DFT results

crystal; space group; system; functional; VBM depth below vacuum [eV]
Ba8AgBi5; I-4; (100) surface, ending in half a plane of AgBi over 2 Ba, from the bulk band edges; HSE06; 3.5
sulvanite copper niobium sulfide; -; (110) facet, half a layer of Cu2S2 termination above CuNbS2, from the bulk band edges; HSE06; 5.6